Formula, Symmetry, Case, Theory, Result
CdV₂(P₂O₇)₂, "P1̄, #2", -, r2SCAN+U, m_e* (4° from [111̄]) 11 m0
CsLiLaRuO₆, "F4̄3m, #216", -, MACE-MPA-0 (machine-learned potential), V/N 15.9 Å³/atom
ZrPd₃In₂, "P4/mmm, #123", -, DFT-r2SCAN, product of resistivity and electron mean free path along the least favourable axis 53.0 ×10⁻¹⁶ Ω m²
FeNi₂, "C2/m, #12", -, DFT-r2SCAN, number of 3d electrons per iron atom in filled states 6.6; band center ε_3d − E_F of occupied Fe states -3.36 eV; number of 3d electrons per nickel atom in filled states 8.8; band center ε_3d − E_F of occupied Ni states -2.40 eV
AlSiO₃, "P3̄1m, #162", electrons, r2SCAN + SOC, maximum S²σ/τ at 300 K 33 ×10¹⁰ W/(m K² s); maximum S²σ/τ at 600 K 47 ×10¹⁰ W/(m K² s); maximum S²σ/τ at 900 K 53 ×10¹⁰ W/(m K² s)
MgH₁₀As₄O₁₆, "P1̄, #2", -, r2SCAN+rVV10, formation energy from the elements -1.33 eV/atom
Ru2MoGa, P4/mmm, -, DFT-r2SCAN, unscreened free-electron (Drude) plasma energy 5.76 eV; lowest principal unscreened plasma frequency 2.59 eV; lowest plasmon energy 18.38 eV; solar energy absorption of an opaque layer 40 %; light transmittance τ_v of a 10 nm layer 14 %; width of the hyperbolic region 0.23 eV
CaScPu₂O₈, "P2, #3", -, r2SCAN+U, number of 2p electrons per oxygen atom in filled states 4.7; normalized first moment of the occupied O 2p projected density of states about the VBM -2.84 eV